First-principles data

C32H26Mn2N4O10 [P-1, #2] was studied in r2SCAN+rVV10, where its hull distance equals 163 meV per atom, its cohesive energy (E_coh) equals 5.26 eV/atom and its density equals 1.77 g/cm3. Within r2SCAN, BaLa2MgO5 [Immm, #71] is found to have a K/G of 2.07, a longitudinal sound velocity of 5.57 km/s, a S-wave velocity V_S of 3.02 km/s, an average speed of sound of 3.37 km/s, a Debye temperature of 402 K and a minimum lattice thermal conductivity κ_min of 1.0 W/mK. Am2InO7Sb [Imma, #74] was studied in r2SCAN, where its hull distance equals 0.0 meV per atom, its cohesive energy (E_coh) equals 5.17 eV/atom, its density equals 9.31 g/cm3 and its SOC-corrected formation energy equals -2.516 eV/atom. MgOSc2 [R3m, #160] was studied in r2SCAN, where its mean density of states in a window of roughly ±0.2 eV centred on E_F equals 0.733 states/eV per atom and its average Fermi velocity equals 2.863 10⁵ m/s. Within PBEsol+U, Bi2Fe4O9 [Pbam] is found to have a static dielectric constant of 19.5. When it is measured, the static permittivity is 10 (combustion-synthesised material). Nb2Si2Y [I4/mmm, #139] was studied in r2SCAN, where its ε″ (interband, 3 eV) equals 19 and its ε″ (interband, 5 eV) equals 9.7. Fe2La2Mg [Cmmm, #65] was studied in r2SCAN, where its bulk modulus K equals 41 GPa. Be2Sn2AsP3 [C2] was studied in r2SCAN, where its average volume per atom equals 20.4 Å³/atom.